Simulation summary

| Compound | Symmetry | Method | Density of states within about 0.2 eV of the Fermi level [states/eV per atom] | Mean Fermi velocity [10⁵ m/s] | Shear modulus (Hill average) [GPa] | Young's modulus (Hill average) [GPa] | Elastic constant C11 [GPa] | Elastic constant C12 [GPa] |
|---|---|---|---|---|---|---|---|---|
| GaMoZrHf | P4mm | GGA-PBEsol | 0.601 | 4.074 | 56.17 | 148.8 | 225.5 | 116.0 |